Computed values

Si_N in Hf2N2S (space group P-3m1) was studied in r2SCAN with HSE06 band edges (remark: further charges may be stable), where its transition level above valence band (+3/+2) equals 1.13 eV, its transition level below conduction band (+3/+2) equals 0.63 eV, its transition level above valence band (+2/+1) equals 1.17 eV, its transition level below conduction band (+2/+1) equals 0.59 eV, its transition level above valence band (+1/0) equals 1.44 eV and its transition level below conduction band (+1/0) equals 0.33 eV.